[DFT (r2SCAN)] TlY(CO3)2 (C2/c): principal EFG component V_zz at the Tl site = -4.84 ×10²¹ V/m², quadrupole asymmetry parameter for thallium = 0.87, principal EFG component V_zz at the Y site = -5.52 ×10²¹ V/m², quadrupole asymmetry parameter for yttrium = 0.69, principal EFG component V_zz at the C site = 2.84 ×10²¹ V/m², quadrupole asymmetry parameter for carbon = 0.21
[a dielectric-dependent hybrid + SOC] interface of β-AlGaO3 with β-(AlxIn1−x)2O3 (x = 0.75), coherently strained to (001)-oriented β-Al1.5In0.5O3: conduction band offset ΔE_c (positive if lower in the first layer) = -0.077 eV, calculated band gap of the first layer = 6.037 eV, calculated band gap of the second layer = 6.105 eV
[r²SCAN+U] Ca6PuO8 (Fm-3m): magnetization = 0.21 T
[the RPA on formation and cohesion (on r²SCAN's orbitals)] BaAl(BO3)F2 (P63/m): cohesive energy in the random-phase approximation = 5.90 eV per atom, E_f (RPA) = -3.47 eV per atom
[MACE-MPA-0 (machine-learned potential)] tetragonal AlGaPt2Sr (No. 119): bulk elastic modulus = 81 GPa
[DFT (LDA)] CsKGeCl6 (F-43m): m_e* = 0.54 m_e
[DFT (r2SCAN)] NdPd2Si2 (I4/mmm): shear modulus μ = 62.5 GPa, Young modulus = 162 GPa, Poisson's ratio = 0.30, density = 7.76 g/cc, bulk modulus under hydrostatic loading = 135 GPa, universal anisotropic index = 0.26
[DFT (r2SCAN)] cubic CoMg2H6 (No. 225) (remark: the magnetic order is undecided): largest atomic magnetic moment = 0.41 μB, magnetization = 0.11 T, magnitude of the spin polarisation P at the Fermi energy = 11 %, E(lowest non-FM order) − E(FM) = 2 meV per magnetic atom
[HSE06 + SOC] tetragonal TiZr2O6 (No. 136), valence-band holes: thermoelectric power at 300 K and a carrier density of 1e+18 cm⁻³ = 575 μV K⁻¹, thermoelectric power at 300 K and a carrier density of 1e+19 cm⁻³ = 378 μV K⁻¹, thermoelectric power at 300 K and a carrier density of 1e+20 cm⁻³ = 189 μV K⁻¹, thermoelectric power at 300 K and a carrier density of 1e+21 cm⁻³ = 54 μV K⁻¹
[r²SCAN+rVV10] Cd3BeTe4 (I-42m): formation energy from the elements = -0.49 eV per atom
[G0W0 from r²SCAN] tetragonal PbBe2SiP4 (No. 82): calculated E_g^QP (G₀W₀) = 0.80 eV
[DFT (r2SCAN)] orthorhombic PtCoMnNb (No. 47): principal EFG component V_zz at the Nb site = 2.04 ×10²¹ V/m², Nb quadrupolar coupling constant C_Q (absolute value) = 15.8 MHz, max. NQR freq. (Nb) = 2.55 MHz, principal EFG component V_zz at the Mn site = -1.32 ×10²¹ V/m²